Simulation summary

Task: estimate the PET-OMat-S (machine-learned potential) result for RbKMgCl$_{4}$ (I4mm).
Answer: formation energy from the elements -2.09 eV atom⁻¹

Q: What does vdW-DF-cx give for skutterudite CeOs$_{4}$P$_{12}$?
A: The formation energy from the elements is -0.67 eV atom⁻¹.

Task: estimate the DFT (r2SCAN) result for Sc$_{2}$Cr$_{4}$Si$_{5}$ (Ibam).
Answer: formation energy from the elements -0.47 eV atom⁻¹

Q: What does hybrid DFT (HSE06) give for HfGe (Pnma)?
A: The formation energy from the elements is -0.72 eV atom⁻¹.

Task: estimate the r2SCAN+rVV10 result for Y4BCl5 (C2/m).
Answer: formation energy from the elements -2.01 eV atom⁻¹

Task: estimate the r2SCAN+rVV10 result for C$_{10}$H$_{14}$CuN$_{2}$O$_{7}$S$_{2}$ (P$\bar{1}$).
Answer: formation energy from the elements -0.47 eV atom⁻¹

Q: What does r2SCAN+rVV10 give for Tl5GeTe4Br2 (Amm2)?
A: The formation energy from the elements is -0.40 eV atom⁻¹.

Task: estimate the DFT (r2SCAN) result for CuPtSnS$_{4}$ (Imma).
Answer: formation energy from the elements -0.42 eV atom⁻¹